We ran r²SCAN on BaIrAgIn2 (P4/mmm) and found that its volume-normalized absorption cross section of a small nanosphere in water (400–700 nm) is 11 μm²/μm³ and its volume-normalized absorption cross section of a small nanosphere in water (700–1350 nm) is 3.7 μm²/μm³. When amorphous Sr37Al35Si28 oxide is calculated with r²SCAN (remark: a learned potential made the glass), the static relative permittivity εr is 8.922. When IrNiY2B2N2 (P-4m2) is calculated with r²SCAN, the ηQ(B) is 0.64, the principal EFG component Vzz at the N site is 0.61 ×10²¹ V/m² and the ηQ(N) is 0.58. We ran r2SCAN+U and HSE06 on GeMoO4 (I41md) (remark: signs depend on the cell's orientation) and found that its piezoelectric charge coefficient d15 is 2.5 pC/N, its piezoelectric charge coefficient d31 is 0.3 pC/N and its piezoelectric charge coefficient d33 is -0.6 pC/N. We ran r2SCAN+rVV10 on CsZnCmS3 (Cmcm) and found that its principal EFG component Vzz at the Cs site is 5.73 ×10²¹ V/m², its ηQ(Cs) is 0.55, its magnitude of the Cs quadrupole coupling constant is 0.475 MHz, its highest Cs NQR frequency is 0.099 MHz, its principal EFG component Vzz at the Zn site is -5.01 ×10²¹ V/m² and its ηQ(Zn) is 0.05. We ran r²SCAN on Ti13Zr3 (Amm2) and found that its 4d-projected local density of states at the Fermi level per eV per zirconium atom is 0.67 and its 3d-projected local density of states at the Fermi level per eV per titanium atom is 0.86. We ran r²SCAN on Ta4AuC3 (P63/mmc) and found that its average imaginary part of the interband relative permittivity (800–2500 nm) is 41. We ran r²SCAN on Re3Si4 (I4/mmm) (at 4 GPa) and found that its a is 3.042 angstrom, its cell parameter along the c axis is 19.38 angstrom, its density is 12.43 g/cc, its average nearest-neighbor distance ⟨dNN⟩ is 2.510 angstrom, its shortest bond length from Si to its first coordination sphere is 2.464 angstrom and its d_max from Si to its first coordination shell is 3.042 angstrom. We ran r²SCAN on PdSr2O4 (Pbam) and found that its elastic stiffness constant C44 is 49.5 GPa, its elastic stiffness constant C55 is 55.3 GPa and its elastic stiffness constant C66 is 51.0 GPa. We ran r2SCAN+rVV10 on a (110)-oriented surface of AuCu3I4 (P-43m) and found that its E_surf is 0.16 J m-2. We ran r²SCAN on ScBa3Te2O9 (P-3m1) and found that its electronic density of states N(EF) with SO coupling is 0.12 per eV per atom. When TlCuHgS2 (P2/c) is calculated with r2SCAN+rVV10, the principal EFG component Vzz at the Tl site is 3.96 ×10²¹ V/m², the principal EFG component Vzz at the Cu site is -10.3 ×10²¹ V/m², the ηQ(Cu) is 0.13, the magnitude of the Cu quadrupole coupling constant is 54.8 MHz and the highest Cu NQR frequency is 27.5 MHz. We ran r²SCAN on InCdRbI4Br2 (C2) (ε_biax = +1.5% in the (001) plane, all other strains zero) and found that its calculated lowest direct band-gap energy E_dir is 2.452 eV. We ran r2SCAN+rVV10 on a (11-22)-oriented surface of Bi3Nb2Sc3 (P6_3/mcm) and found that its E_surf is 1.30 J m-2. We ran r²SCAN on Ge at infinite dilution in AlTi2O (P6_3/mmc) (remark: it replaces Al; with a chemical potential of -0.72 eV for the replaced atom) and found that its E_sol relative to the pure solute element is -0.88 eV. When a (01-12)-oriented surface of MgSe (R3m) (terminated by half a plane of Mg over Se and Se, from the bulk band edges) is calculated with HSE, the E_vac − E_CBM is 3.32 eV. We ran HSE on RbKPtC2 (P3m1) and found that its calculated E_gap is 1.71 eV. When Sr2InRh3O8 (R3m) (at 600 K) is calculated with r²SCAN, the 50% thermal conductivity accumulation frequency at 100 nm grain size is 141 cm-1 and the 90% thermal conductivity accumulation frequency at 100 nm grain size is 274 cm-1. We ran r²SCAN on Mg2YLa6 (Fmmm) and found that its Y atomic magnetic moment μ(Y) is -0.21 μ_B and its Mg atomic magnetic moment μ(Mg) is -0.03 μ_B. We ran r2SCAN with HSE06 band edges on Sr substituting for Ag in CdAg2SiSe2S2 (C2) (at the chemical potential limit most favorable to the defect) and found that its defect formation energy at mid-gap is 1.53 eV. When PbRuTaLi (F-43m) is calculated with PET-OMat-S (machine-learned potential), the cell volume per atom is 16.6 Å³ per atom. We ran r2SCAN+rVV10 with HSE06 band edges on TaNi2(110) on top of RaF2(111) (remark: this method failed a lab check: a barrier's change between two metals on one substrate) and found that its n-type barrier height is 1.64 eV and its p-type barrier height is 6.16 eV. When Sn2Ni4Sr (I4/mcm) is calculated with r2SCAN+rVV10, the density is 7.94 g/cc, the decomposition energy (negative if stable) is 18 meV per atom, the cohesive energy of the solid is 4.38 eV per atom and the electronic density of states at the Fermi level N(EF) is 0.65 per eV per atom. When V3MnO8 (C2) is calculated with r2SCAN+U, the closest V–O contact distance is 1.66 angstrom and the closest Mn–O contact distance is 1.99 angstrom.